Computed values

Q: What does DFT (r2SCAN) give for Ca2Ga3Al4Ge in P-4m2?
A: The real part ε_1 of the complex permittivity for 633 nm light is 8.6 and the optical dielectric constant (imaginary part, 633 nm) is 28.

Task: estimate the G0W0@r2SCAN result for spinel CuRh2Se4.
Answer: excited-electron lifetime at 2 eV from one-shot GW 4.8 fs, electron λ_inel (2 eV, G₀W₀) 1.8 nm, electron λ_inel (5 eV, G₀W₀) 2.6 nm, inelastic lifetime τ of 2 eV holes in the G0W0 approximation 3.0 fs and G0W0 hole inelastic mean free path at 2 eV 0.38 nm

Q: What does DFT (r2SCAN) give for KNa2FeO3 in Pnma?
A: The modulus of rigidity (G) is 32 GPa and the modulus of elasticity in tension is 83 GPa.

Q: What does r2SCAN+U+rVV10 give for Cu3PdO3 in P4_122?
A: The modulus of rigidity (G) is 19 GPa and the modulus of elasticity in tension is 56 GPa.

Q: What does GAM give for Sc2SbTe in R-3m?
A: The density of states within about 0.2 eV of the Fermi energy is 0.529 states/eV per atom and the ⟨v_F⟩ is 4.668 10⁵ m/s.

Q: What does DFT-PBEsol give for Sc2Ti2Ge2N in I4/mmm?
A: The ΔE_f is -1.18 eV/atom.

Q: What does r2SCAN+rVV10 give for K27NaLi4Si32 in R3?
A: The cell volume per atom is 29.8 Å³ per atom.

Q: What does BEEF-vdW give for LiVTe2 in P6_3/mmc (+2% biaxial strain in the (0001) plane, other dimensions held)?
A: The strain-induced change in total energy is 6.509 meV atom⁻¹ and the direction-averaged in-plane stress σ_ip (positive for tension) is 2.341 GPa.

Task: estimate the HSE06+SOC result for electrons in the conduction band of Ge3As2Se6 in R-3m.
Answer: absolute Seebeck coefficient S(T = 600 K) at doping level N = 1e+18 cm⁻³ -310 μV K⁻¹, absolute Seebeck coefficient S(T = 600 K) at doping level N = 1e+19 cm⁻³ -372 μV K⁻¹ and absolute Seebeck coefficient S(T = 600 K) at doping level N = 1e+20 cm⁻³ -183 μV K⁻¹

Task: estimate the r2SCAN+rVV10 result for BaSrRu2Si2 in P4mm.
Answer: reflectance (λ = 450 nm) 37 %, reflectance (λ = 550 nm) 33 %, reflectance (λ = 633 nm) 31 % and reflectance (λ = 650 nm) 30 %

Task: estimate the DFT (r2SCAN) result for Tm(SeO3)F in P2_1/c.
Answer: 46 component of the elastic stiffness tensor in Voigt notation -3.1 GPa

Q: What does DFT-PBEsol give for FePd6Ni2 in Fmmm (-1.2% biaxial strain in the (001) plane)?
A: The cell volume per atom is 13.3 Å³ per atom.

Task: estimate the hybrid DFT (HSE06) result for PdBr3 in C2/c.
Answer: calculated E_g 1.03 eV

Task: estimate the DD-r2SCANH with spin-orbit coupling result for SrPbHg6Ti8O24 in R-3.
Answer: calculated E_g 3.45 eV

Task: estimate the DFT (r2SCAN) result for gamma0-lithium magnesium orthosilicate.
Answer: K_0 92 GPa

Task: estimate the rMGGAC result for LiSr2NS in P4/mmm (on the lattice of LiCa2NS) (remark: doubtful: so small a gap may close between the k-points).
Answer: E_onset (α = 10 μm⁻¹) 2.506 eV, reflectance R at λ = 589 nm 19.49 %, real part of the complex refractive index at 589 nm 2.546, Im(ñ) at 589 nm 0.274, real part of the complex refractive index at 193 nm 2.032 and Im(ñ) at 193 nm 1.171

Task: estimate the DFT (r2SCAN) result for a dilute Cu dopant in MnP-type nickel monosilicide in Pnma.
Answer: dissolution energy of copper 0.52 eV, copper solution energy E_sol at saturation 0.59 eV and V(cell with one Cu solute) − V(pristine cell) 2.3 Å^3

Q: What does DFT (r2SCAN) give for Nb2Te3 in P2_1/m?
A: The interband ε_2 at 0.5 eV is 38, the interband ε_2 at 0.75 eV is 22, the interband ε_2 at 1 eV is 15, the interband ε_2 at 1.25 eV is 11, the interband ε_2 at 1.5 eV is 12 and the interband ε_2 at 2 eV is 13.

Q: What does HSE06+SOC give for the AlxGa1−xN (x = 0.125)/AlxGa1−xN (x = 0.875) heterojunction, pseudomorphic on AlN(0001) (remark: this method failed a lab check: barrier for holes)?
A: The valence band offset of the first layer with respect to the second layer is 0.727 eV.

Q: What does mBEEF give for a neutral S vacancy (VS) (site 1 of 3) in a sheet of Nb2RhS6 (45-atom cell, from the pure elements) (remark: doubtful: it includes the strain energy of another functional's geometry)?
A: The defect formation enthalpy ΔH_f is 1.47 eV.

Task: estimate the DFT (r2SCAN) result for Ta4FeCu in P4/mcc.
Answer: EFG tensor eigenvalue V_zz for Ta 9.34 ×10²¹ V/m², quadrupole asymmetry parameter for tantalum 0.77, Ta quadrupolar coupling constant C_Q (absolute value) 716 MHz, highest nuclear quadrupole resonance frequency of tantalum 144 MHz, EFG tensor eigenvalue V_zz for Fe 0.81 ×10²¹ V/m² and quadrupole asymmetry parameter for iron 0.00

Q: What does DFT (r2SCAN) give for Mg3Ir4Ga4 in Immm?
A: The ρλ figure of merit along the worst transport axis is 21.4 ×10⁻¹⁶ Ω m².

Task: estimate the r2SCAN+U result for Sr2PuRuO6 in P2_1/c.
Answer: EFG tensor eigenvalue V_zz for Sr -4.63 ×10²¹ V/m², quadrupole asymmetry parameter for strontium 0.25, Sr quadrupolar coupling constant C_Q (absolute value) 34.1 MHz, highest nuclear quadrupole resonance frequency of strontium 5.66 MHz, EFG tensor eigenvalue V_zz for Ru 13.5 ×10²¹ V/m² and quadrupole asymmetry parameter for ruthenium 0.20

Task: estimate the r2SCAN+U result for HfV2O6 in C2/m.
Answer: constant-volume specific heat (Cv, 298 K) 0.436 J/g·K